Computed values

crystal	space group	system	theory	remark	result
intermetallic LaScMg2Ag4	R-3m	-	r2SCAN meta-GGA	-	quadrupole coupling size (Sc) 3.09 MHz; highest NQR line (Sc) 0.661 MHz; field gradient Vzz (Mg) 0.98 ×10²¹ V/m²; field gradient's asymmetry (Mg) 0.00; quadrupole coupling size (Mg) 4.74 MHz; highest NQR line (Mg) 1.42 MHz
intermetallic W5Mo4	I4/mmm	at 2.5 GPa	EAM (force field)	-	lowest optical phonon at the zone centre (negative if imaginary) 113.8 cm⁻¹
intermetallic Sc2PdPt9	P4/mmm	-	r2SCAN meta-GGA	-	theoretical band gap with spin-orbit coupling 0.00 eV
FrBi2F7	Cmmm	-	r2SCAN meta-GGA	-	hole mass (along c) 0.36 m_e; hole mass (along b) 1.4 m_e; hole mass (along a) 4.8 m_e
bismuth fluoride	Cmcm	-	HSE06+D3	without LO-TO splitting	highest zone-center phonon 427 cm-1
BaMg2As2(0001)/Bi2O2Se(101)	-	-	r²SCAN+rVV10	-	work of separation 0.935 J/m²; shortest distance across 2.00 Å; interface dipole 0.289 eV
thortveitite (scandium pyrosilicate)	-	(110) surface plane, 2 O termination above Sc	r2SCAN meta-GGA	-	surface energy 1.0 J/m2
Ta6S(001)/RbHoS2(0001)	-	-	r²SCAN+rVV10	-	shortest distance across 2.66 Å
Pm-3m SrTiO3(110) on F-43m BeS(110)	-	-	r²SCAN+rVV10	-	work of separation 1.31 J/m²; shortest distance across 1.56 Å; interface dipole -1.82 eV
strontium gold sulfide SrAu2S4	I4_1/a	-	r2SCAN meta-GGA	-	mean longitudinal polar phonon 19 meV
intermetallic TaW3	Immm	-	DFT (PBEsol)	-	lowest optical phonon at the zone centre (negative if imaginary) 147.2 cm⁻¹
intermetallic BaCaAu2In	I-4m2	-	r2SCAN meta-GGA	-	field gradient Vzz (Ba) 7.37 ×10²¹ V/m²; field gradient's asymmetry (Ba) 0.00; quadrupole coupling size (Ba) 42.1 MHz; highest NQR line (Ba) 21.0 MHz; field gradient Vzz (Ca) 2.46 ×10²¹ V/m²; field gradient's asymmetry (Ca) 0.00